DFT results

## WN (10-10)/LaOF (001) stack
r2SCAN+rVV10 results
shortest distance across: 2.16 Å
interface dipole: 0.32 eV

## cubic LiNi2Be(331) surface (Fm-3m), no spin
DFT-PBEsol results
work function: 3.67 eV